Within DFT-r2SCAN, Sc₂Ti₃N₄ (P3̄m1, trigonal) is found to have a cell volume V of 101.5 Å³ and a number of atoms in the cell of 9.
CdTiAl2 (P4/mmm) was studied in DFT-r2SCAN, where its cell volume equals 67.10 Å³, its number of atoms in the cell equals 4 and its volume per atom equals 16.77 Å³.
Within DFT-r2SCAN, Ca₃LaFe₄O₁₂ (Cm, monoclinic) is found to have a unit cell volume of 439.2 Å³ and a number of atoms in the cell of 40.
Cu₃AsSe₄ (Pmn2₁, orthorhombic) was studied in DFT-r2SCAN, where its unit cell volume equals 341.4 Å³ and its number of formula units Z equals 2.
Rb₂TcO₄ (I4/mmm, tetragonal) was studied in DFT-r2SCAN, where its unit cell volume equals 220.5 Å³ and its number of atoms in the cell equals 14.
Within DFT-HSE06, ScAgZn4 (P63mc) is found to have a cell volume V of 196.5 Å³ and a number of atoms in the cell of 12.
CsRu₂P₂ (I4/mmm, tetragonal) was studied in DFT-PBE, where its volume of the conventional unit cell equals 233.4 Å³, its number of atoms in the cell equals 10 and its volume per atom equals 23.34 Å³.
Within DFT-r2SCAN, Sr₁₅Ca₄Mg (P4/mmm, tetragonal) is found to have a volume of the conventional unit cell of 1034 Å³ and a number of formula units Z of 1.
Within r2SCANh, Cs2SO4 (Pnma) is found to have a volume of the conventional unit cell (Z = 4) of 565.3 Å³ and a volume per atom of 20.19 Å³.
Within rev-vdW-DF2, TiAl₈ (I4/mmm, tetragonal) is found to have a unit cell volume of 295.3 Å³ and a number of atoms in the cell of 18.
Within PET-MAD-S 1.6+D3(BJ) (machine-learned potential), Sb₃AsP₄ (P1, triclinic) (remark: doubtful: it relaxed to a cell whose proportions differ from the given one's by over 8%) is found to have a volume of the conventional unit cell (Z = 1) of 192.2 Å³.
Ga₇AlN₈ (P3m1, trigonal) was studied in GFN1-xTB (tight binding), where its cell volume V equals 206.1 Å³ and its number of formula units Z equals 1.
Within PET-MAD-S 1.6 (machine-learned potential), BaRaTe₆ (P4̄, tetragonal) is found to have a conventional cell volume of 299.1 Å³ and a number of atoms in the cell of 8.
YTi₂Rh₂ (I4/mmm, tetragonal) was studied in DFT-PBEsol, where its unit cell volume (10 atoms) equals 185.3 Å³.
C₁₀H₄O₂Se₄ (P1̄, triclinic) was studied in rVV10 (remark: doubtful: the cell isn't fully relaxed), where its unit cell volume equals 559.6 Å³ and its number of formula units Z equals 2.
Within DFT-PBEsol, hcp zinc metal is found to have a volume of the unit cell of 28.24 Å³, a number of atoms in the cell of 2 and a volume per atom of 14.12 Å³.
Within DFT-r2SCAN, MgZr2Mn (P4/mmm) is found to have a unit cell volume (Z = 1) of 83.80 Å³.
SrInCuS₂Se (Cmcm, orthorhombic) was studied in PET-OMat-S (machine-learned potential), where its volume of the unit cell (24 atoms) equals 541.2 Å³.
orthorhombic cobalt monophosphide was studied in DFT-r2SCAN, where its cell volume equals 89.85 Å³ and its number of atoms in the cell equals 8.
Ba2Li2HfS5 (C2/m) was studied in DFT-PBEsol, where its cell volume V equals 449.2 Å³ and its number of atoms in the cell equals 20.
Within DFT-r2SCAN, Nb₂Cr₃Al (R3̄m, rhombohedral) is found to have a unit-cell volume (hexagonal axes, Z = 3) of 254.0 Å³.
Within optB88-vdW, BaCaZnIn (F4̄3m, cubic) is found to have a volume of the conventional unit cell of 509.7 Å³, a number of atoms in the cell of 16 and a volume per atom of 31.86 Å³.
Zr4TiN5 (C2/m) was studied in DFT-PBEsol, where its conventional cell volume (20 atoms) equals 265.6 Å³.
theta-Al2O3 (C2/m) was studied in DFT-r2SCAN, where its cell volume V (Z = 4) equals 187.0 Å³.